With r2SCAN with HSE06 band edges, we obtain for Mg vacancy in CaMgP2O7 [P-1] an emission bandwidth at 300 K for electron capture by a center of charge -1 of 0.89 eV.
With r2SCAN meta-GGA, we obtain for Th3OsSe2 [C2/m] a mean atomic volume of 27.6 Å³ per atom.
Calculations on FePt5Bi [P4/mmm] with r2SCAN meta-GGA yield a logarithmic derivative of the magnetic moment with respect to volume of 0.52 and a bulk modulus (K) of 171 GPa.
Calculations on LiAg3TiS4 [P-43m] with SevenNet-0+D3(BJ) (machine-learned potential) yield a mean atomic volume of 22.5 Å³ per atom.
With DD-r2SCANH, we obtain for ordered RbTa0.5Nb0.5O3 [R3m] a calculated band gap Eg of 4.10 eV.
With HSE06 with spin–orbit coupling, we obtain for SrAg2SnSe4 [I222] a relaxation-time-normalized electrical conductivity of the undoped crystal at 300 K of 4.9e-06 ×10¹⁸ per Ω m s, a relaxation-time-normalized electrical conductivity of the undoped crystal at 600 K of 0.0058 ×10¹⁸ per Ω m s and a relaxation-time-normalized electrical conductivity of the undoped crystal at 900 K of 0.077 ×10¹⁸ per Ω m s.
Calculations on a (110)-oriented ordered CuTe0.5S1.5 surface [Cc] (S-terminated, with Te and CuS beneath, from the bulk band edges) with r2SCAN meta-GGA yield a surface electron affinity χ of 4.26 eV.
With r2SCAN meta-GGA, we obtain for TiTaNb2C4 [P2/m] a width of the hyperbolic region of 0.00 eV and an absorptive part ε2 of the interband dielectric function averaged from 800 to 2500 nm of 14.
Calculations on Sb2Se [P-3m1] with r2SCAN+rVV10 (remark: may be too low, without LO-TO splitting) yield a maximum phonon frequency of 190 cm⁻¹.
With HSE06 with spin–orbit coupling, we obtain for trigonal GST-147 an intrinsic a-axis conductivity normalised by the relaxation time τ at 300 K of 0.11 ×10¹⁸ per Ω m s, an intrinsic a-axis conductivity normalised by the relaxation time τ at 600 K of 0.80 ×10¹⁸ per Ω m s and an intrinsic a-axis conductivity normalised by the relaxation time τ at 900 K of 2.3 ×10¹⁸ per Ω m s.
Calculations on Y2Bi4S9 [P-3c1] with r2SCAN+rVV10 yield a me* (∥ ab) of 2.6 mₑ and an electron effective mass along c of 0.81 mₑ.
Calculations on Zr2CN [Pmmn] (m/n superlattice, m = 2, n = 2) with r2SCAN meta-GGA yield a compression modulus of 246 GPa.
Calculations on Sc4PSeS2 [Imma] (ordered Imma structure with 46% unlike-atom pairs) with r2SCAN meta-GGA yield a density of 3.920 g/cm3, a mean NN distance of 2.616 angstrom, a lattice parameter a of 7.506 angstrom, a cell length b of 7.513 angstrom and a c lattice constant of 10.63 angstrom.
With DFT (PBEsol), we obtain for rubidium tantalate [Pm-3m] (using the KTaO3 cell parameters) a direction-averaged optical dielectric constant of 5.773, a directionally averaged long-wavelength refractive index of 2.403 and a birefringence (ne − no) of 0.000.
With mBEEF, we obtain for Sr2MgH6 [P-3m1] (-1% [11-20] uniaxial strain) (remark: doubtful) a hole conductivity effective mass (directional harmonic mean) of 0.902 mₑ.
Calculations on a Si-site vacancy in Ca4MgSi2N6 [Fddd] with r2SCAN with HSE06 band edges yield a number of unpaired electrons per defect of charge +2 of 0.00, a number of unpaired electrons per defect of charge +1 of 1, a number of unpaired electrons per defect of charge 0 of 0.00, a number of unpaired electrons per defect of charge -1 of 1, a number of unpaired electrons per defect of charge -2 of 0.00 and a number of unpaired electrons per defect of charge -3 of 1.
With r2SCAN+U, we obtain for LiZnNiF6 [P42nm] a μ_0M_s of 0.12 T.
Calculations on a dilute Si solute in BaIr2Al9 [P6/mmm] with r2SCAN meta-GGA (remark: it replaces Al) yield a ΔH_soln (at solute saturation) of 0.70 eV and a ΔV on adding the solute of -2.4 Å³ per solute atom.
Calculations on yttrium oxysulfate [C2/c] with r2SCAN meta-GGA yield a conduction-band effective mass of 1.10 mₑ.
Calculations on PrPt [Pnma] with MACE-MPA-0 (a learned potential that was trained on PBE), at its own relaxed structure and not DFT's yield a mean atomic volume of 24.9 Å³ per atom.
Calculations on ordered Mg0.5Zn0.5SiSb1.5P0.5 [P1] (-0.8% [001] uniaxial strain) with DFT (PBEsol) yield a lowest q = 0 optical phonon frequency ν_opt (minus sign if imaginary) of 51.02 cm⁻¹.
Calculations on Cs3VO(CO3)(O2)2 [Cm] with r2SCAN meta-GGA yield an average on-site harmonic force constant for cesium of 36 N/m, an average on-site harmonic force constant for vanadium of 699 N/m, an average on-site harmonic force constant for carbon of 882 N/m and an average on-site harmonic force constant for oxygen of 294 N/m.
Calculations on a (001)-oriented trirutile-type MgBi2O6 surface (14.7 Å thin film) with GW (G₀W₀@r2SCAN) yield a calculated direct band gap of 1.928 eV. As measured, bulk MgBi2O6 (P42/mnm) has an optical gap of 1.8 eV (diffuse reflectance).
Calculations on SrAg2SnSeS3 [P1] with r2SCAN meta-GGA (remark: signs depend on the cell's orientation) yield a nonlinear optical coefficient d23 of 8.63 pm/V, a nonlinear optical coefficient d12 of 3.40 pm/V, a nonlinear optical coefficient d11 of -2.87 pm/V, a nonlinear optical coefficient d22 of -2.54 pm/V, a nonlinear optical coefficient d14 of -2.42 pm/V and a nonlinear optical coefficient d33 of 1.82 pm/V.
With r2SCAN meta-GGA, we obtain for ordered PbZr0.5Ti0.5O3 [R3] a lead 6s occupation number per atom of 1.8, a normalized first moment of the occupied Pb 6s projected density of states about the VBM of -5.47 eV, a lead 6p occupation number per atom of 0.9, a normalized first moment of the occupied Pb 6p projected density of states about the VBM of -3.11 eV, a zirconium 4d occupation number per atom of 1.8 and a normalized first moment of the occupied Zr 4d projected density of states about the VBM of -3.40 eV.
With r2SCAN+rVV10, we obtain for CsTl2LaI6 [R3] a ⟨V_Bader⟩(Cs) of 41.1 Å3, a ⟨V_Bader⟩(Tl) of 34.1 Å3, a ⟨V_Bader⟩(La) of 23.5 Å3 and a ⟨V_Bader⟩(I) of 55.6 Å3.
With r2SCAN shifted to the HSE06 gap with spin–orbit coupling, we obtain for Cs2AtBr7 [I4/mmm] a calculated optical absorption onset relative to Eg of 0.11 eV, a direct absorption onset at α = 10 μm⁻¹ of 2.20 eV, a linear absorption coefficient (direct transitions, 589 nm) of 4.4 per μm and an ideal solar cell efficiency for a 0.5 μm thick absorber with direct absorption only of 20.0 %.
Calculations on RhSi (100)/Ni3Si (100) with r2SCAN+rVV10 yield a separation work of 4.93 J/m2, a shortest interatomic distance across the interface of 2.24 angstrom and a contact potential difference Φ(RhSi) − Φ(Ni3Si) of -0.391 eV.
Calculations on FeNi6Al3 [P21/m] with r2SCAN meta-GGA yield a minimum Fe–Ni interatomic distance of 2.38 angstrom, a minimum Ni–Al interatomic distance of 2.41 angstrom and a Ni–Ni nearest-neighbor distance of 2.48 angstrom.
With optB88-vdW, we obtain for ferrite (iron) a lattice parameter a of 2.823 angstrom. In experiments on it, a = 2.87 Å (approximate).
Calculations on Fe6N [P-31m] with SevenNet-l3i5 (machine-learned potential) yield a formation energy of -0.07 eV per atom.
Calculations on Sc3Zn4Si2 [P-62m] with r2SCAN+SOC yield a mean atomic volume of 16.4 Å³ per atom.